Computed values

Crystal	Symmetry	System	experiment	Functional	Result
orthorhombic FeCuS₂	Pmc2₁	-	FeCuS2 (chalcopyrite, I-42d): ordered moment = 3.9 μB (for Fe)	DFT-r2SCAN	largest atomic moment 3.36 μB; magnetisation 0.00 T; lead of parallel spins over the best other order -415 meV per magnetic atom
tetragonal BaK₄P₂Se	I4/mcm	-	-	r2SCAN with spin-orbit coupling	spin splitting at the valence edge in r2SCAN 0.000 meV; Rashba coefficient of the valence edge in r2SCAN 0.00 eV Å; spin splitting at the conduction edge in r2SCAN 0.000 meV; Rashba coefficient of the conduction edge in r2SCAN 0.00 eV Å; valley splitting of the valence edge in r2SCAN 0.000 meV
rhombohedral Ti₅La₅NaO₁₈	R3	-	-	DFT-r2SCAN	static dielectric constant 83
rhombohedral Ga₂PAs	R3̄m	in the Al₂PAs lattice	-	DFT-PBEsol	mean distance to the nearest neighbour 2.543 Å; mean distance from the Ga site to its 6 nearest neighbours 2.574 Å
monoclinic Cr₂RbO₄	C2/m	-	-	DFT-PBE	density 4.22 g/cm³; energy above competing phases 71 meV/atom; cohesive energy 4.96 eV/atom; states at Fermi level 0.73 per eV per atom
Hf3TaSi8	C222	neutral Si vacancy (next to 4 Hf, 9 Si and 1 Ta), 24-atom cell	-	DFT (LDA)	density of states within about 0.4 eV of the Fermi level 0.365 states/eV per atom
cubic AlPO₄	I4̄3m	-	AlPO4 (phase not stated): density = 2566 kg/m³ (298 K)	DFT-r2SCAN	density 1.61 g/cm³; energy above competing phases 26 meV/atom; cohesive energy 5.89 eV/atom
trigonal MnI₂	P3̄m1	-	-	r2SCAN+rVV10	volume 33 Å³/atom
MgPdGa	Pnma	-	-	DFT-r2SCAN	volume 16 Å³/atom
tetragonal Hf₂Si₃N₅	I4/mmm	-	-	PET-OMat-S (machine-learned potential)	lowest optical phonon at the zone centre (negative if imaginary) -313.6 cm⁻¹
rhombohedral SnGaNi₄Mn₂	R3̄m	-	-	DFT-r2SCAN	density 8.63 g/cm³; energy above competing phases 19 meV/atom; cohesive energy 4.20 eV/atom; states at Fermi level 0.50 per eV per atom
triclinic LiB₃O₅	P1	-	LiB3O5 (Pna21): band gap = 7.75 eV (298 K, direct), density = 2.47 g/cm³ (single crystal)	r2SCAN0	calculated least direct gap 9.98 eV; density 2.79 g/cm³; energy above competing phases 74 meV/atom
A15 Ti3Hg	Pm-3n	-	-	PBEsol+DMFT at 600 K with a fixed double counting	magnetic ions' share of the states at the poorer edge of the gap by DMFT, taken as 0 if there is no gap or a wide band sets it 0.0 %
DyZnSn	P63/mmc	-	-	PBEsol, quasi-harmonic to first order	mean linear thermal expansion at 300 K by PBEsol 12.6 10⁻⁶/K; mean linear thermal expansion from 300 to 1000 K by PBEsol 12.9 10⁻⁶/K; mean Grüneisen parameter at 300 K by PBEsol 1.45; thermal pressure coefficient at 300 K by PBEsol 2.63 MPa/K
BaPtSb	Pnma	-	-	DFT-r2SCAN	volume 26 Å³/atom
NaZn2AlTe4	I-4	-	-	DFT-HSE06	calculated least direct gap 2.01 eV